tetragonal TiCrLiO4 (P4_122) by r2SCAN+U → conventional cell volume (28 atoms) 287.8 Å³
WCoPt6 (Fmmm) by PET-OMat-S (machine-learned potential) → unit cell volume (Z = 4) 481.6 Å³
tetragonal SnHgK2Te4 (I-42m) by DFT (PBEsol) → unit-cell volume 530.1 Å³, number of atoms in the cell 16
tetragonal V2ThCaO8 (I-4m2) by r2SCAN+U → unit-cell volume 340.6 Å³, number of formula units Z 2